According to r2SCAN, IrB (space group Cmcm) has a density of states at the Fermi level with spin-orbit coupling of 0.11 per eV per atom and an E_coh (SOC) of 6.52 eV per atom.
At the PBEsol level, Ag2MnPbSe4 (space group I-42m) (remark: doubtful: it relaxed to a cell whose proportions differ from the given one's by over 8%) shows a lowest zone-centre optic mode frequency (negative when imaginary) of 27.92 cm-1.
According to PET-OMat-S (machine-learned potential), trigonal TiRuV2N4 (space group P3m1) has a G_Hill of 47.46 GPa, a Young's modulus (Voigt–Reuss–Hill average) of 133.5 GPa, an elastic stiffness constant C11 of 308.2 GPa, an elastic stiffness constant C12 of 247.0 GPa, an elastic stiffness constant C13 of 153.1 GPa and an elastic stiffness constant C33 of 411.4 GPa.
According to MACE-MPA-0 (machine-learned potential), orthorhombic Co2Pd2Cu3 (space group Imm2) (under uniaxial strain of -1% in the [100] direction) has an E_strain of 0.638 meV/atom and an applied uniaxial stress (σ > 0 for tension) of -1.610 GPa.
According to r2SCAN with spin–orbit coupling, tetragonal Hf5Fe4Ag (space group P4/mmm) has an anisotropy constant K of 0.69 MJ/m³ and a magnetic anisotropy energy (MAE) of 0.18 meV per magnetic atom.
According to r2SCAN, cubic LaNi7O12 (space group Im-3) (in the unit cell of LuNi7O12) has a nearest-neighbor distance averaged over all atoms of 1.896 Å and a La-site bond length averaged over the 12 nearest neighbours of 2.577 Å.
At the PBE0 level, trigonal Pt5S4Se6 (space group P3m1) shows a calculated width of the largest electronic gap close to EF of 0.922 eV and a calculated gap between the highest occupied and lowest unoccupied levels of 0.922 eV.
According to r2SCAN+rVV10, the (101) face of tetragonal Cu2MgSiTe4 (space group I-42m) (top layer half a plane of Mg, then Te) has an out-of-plane displacement of outer magnesium atoms (positive away from the slab centre) of -1.89 Å.
At the r2SCAN+rVV10 level, an AgAlTe2 (101)/CdZnTe2 (100) [zincblende (110)] junction shows a work per unit area to separate the interface into two free surfaces of 0.27 J/m^2, a shortest interatomic distance across the interface of 2.70 Å and an interface dipole of -0.05 eV.
At the r2SCAN level, monoclinic BaCu(TeO3)2 (space group C2/c) (at T = 300 K) shows a median mean free path Λ of thermal energy carriers of 12 nm, a median group velocity of heat-carrying phonons of 1.8 km s⁻¹ and a median phonon scattering time for heat-carrying modes of 6.9 ps.
At the r2SCAN level, monoclinic ScNb3Mn8 (space group Cm) (remark: metallic, and in good metals electrons carry most of the heat) shows a Pugh's ratio B/G of 1.02, a longitudinal sound velocity vL of 5.55 km s⁻¹, a transverse sound velocity of 3.62 km s⁻¹, a mean sound speed of 3.97 km s⁻¹, a Debye characteristic temperature of 478 K and an amorphous limit of the lattice thermal conductivity of 1.2 W m-1 K-1.
At the LDA level, A15 V3Ga (space group Pm-3n) (no spin) shows a calculated band gap Eg of 0.00 eV. In experiments on V3Ga (β, Cr3Si type, Pm-3n), the band gap is 0 eV (a metal, no gap).
At the r2SCAN level, Th2SbN2 (space group I4/mmm) shows a G-modulus of 38 GPa and an elastic modulus (E) of 97 GPa.
At the r2SCAN+rVV10 level, In (001)/α-In2Se3 monolayer (octahedral In down) shows an unrelaxed work of adhesion of 0.504 J/m^2, a vertical separation dz at the interface of 2.951 Å and a contact work function of 4.046 eV.
According to r2SCAN, hexagonal ScInS2 (space group P63/mmc) has a calculated band gap Eg of 0.68 eV.
According to r2SCAN+rVV10, triclinic C13H11FO4 (space group P-1) has a n(F 2p) per atom summed over filled states of 5.3 and an occupied F 2p band center relative to the valence band maximum of -5.52 eV.
According to r2SCAN+rVV10, Cs3NaAg2As2 (space group Pm) has a n(As 4p) per atom summed over filled states of 4.5 and an occupied As 4p band center relative to the valence band maximum of -0.99 eV.
According to r2SCAN with HSE06 band edges, V_N in cubic AlN (space group F-43m) (in the growth regime where the defect forms most readily) has a defect formation energy at the valence band maximum (q = +3) of -2.92 eV, a defect formation energy at the valence band maximum (q = +2) of -2.26 eV, a defect formation energy at the valence band maximum (q = +1) of -1.13 eV, a defect formation energy at the valence band maximum (q = 0) of 3.04 eV and a defect formation energy at the valence band maximum (q = -1) of 7.86 eV.
At the r2SCAN level, trigonal Ag2InAlO4 (space group P-3m1) (at T = 600 K) shows a force from third-order IFCs as % of that from second-order IFCs at classical thermal displacements of 24, a percentage share of four-phonon interactions in the scattering of heat-conducting phonons of 17 and a percentage of lattice thermal conductivity from wave-like tunnelling of 5.
At the r2SCAN+rVV10 level, monoclinic KAgBaCl4 (space group P21/m) shows an energy spacing of the two uppermost valence bands of 0.00 eV.
At the CHGNet 0.3.0 (machine-learned potential) level, orthorhombic Sr4Ag3Sn (space group Pmm2) ((001) plane strained biaxially by +3%, remaining dimensions unchanged) shows an E_strain of 9.727 meV/atom and an average in-plane stress (σxx + σyy)/2 (tensile > 0) of 1.515 GPa.
According to r2SCAN, tetragonal YTiGe (space group I4/mmm) has a ΔHf of -0.81 eV per atom.
According to r2SCAN+rVV10, tetragonal Rb2TiBr2Cl4 (space group I4/mmm) has a distance to the convex hull of 3 meV/atom, a cohesive energy of 3.67 eV per atom and a ρ of 3.41 g cm⁻³.
According to r2SCAN, TiTaMnFe (space group F-43m) has an average QTAIM atomic volume of Ti of 9.3 Å3, an average QTAIM atomic volume of Ta of 14.9 Å3, an average QTAIM atomic volume of Mn of 14.4 Å3 and an average QTAIM atomic volume of Fe of 15.2 Å3.
At the r2SCAN level, monoclinic CaZn(AsO4)F (space group C2/c) shows a distance to the convex hull of 11 meV/atom, a cohesive energy of 4.63 eV per atom and a ρ of 4.44 g cm⁻³.
According to r2SCAN+U, AlMoO3 (space group P21/m) has a mean Al on-site force constant of 366 N/m, a mean Mo on-site force constant of 355 N/m and a mean O on-site force constant of 257 N/m.
According to r2SCAN+U, MnGe(BO3)2 (space group R-3) (at 300 K) has a frequency at 50% cumulative lattice thermal conductivity for 100 nm grains of 121 cm-1 and a frequency at 90% cumulative lattice thermal conductivity for 100 nm grains of 283 cm-1.
According to r2SCAN, tetragonal Na7CN2 (space group P4/mmm) has a vF (rms) of 7.69 10⁵ m/s, an ωp (E ∥ a) of 4.65 eV, an unscreened plasma frequency along b of 4.65 eV, a c-axis plasma frequency of 1.15 eV and a plasma frequency anisotropy ωp,mid/ωp,min of 4.0.
According to r2SCAN, the (11-21) face of trigonal Hf6ON2 (space group P-31m) has a γ_surf of 1.80 J/m^2.
According to r2SCAN, orthorhombic Ca3Ag2Au9 (space group Immm) has a spectral extent of optical hyperbolicity of 0.00 eV and an average interband dielectric loss factor ε″ over the 800–2500 nm band of 46.
At the r2SCAN level, monoclinic MgMnPa2O8 (space group C2) shows a θCW of -6.3 K.
At the r2SCAN level, Rb3Pa2UN6 (space group C2/m) shows a distance to the convex hull of 3 meV/atom, a cohesive energy of 5.40 eV per atom, a ρ of 7.69 g cm⁻³ and a formation energy with SOC of -1.331 eV per atom.